Computed values

1. tetragonal V$_2$PtGa (space group P4/mmm): HSE06 calculated band gap 0.00 eV
2. KEu2CuS6 (space group Fddd): HSE06 calculated band gap 0.45 eV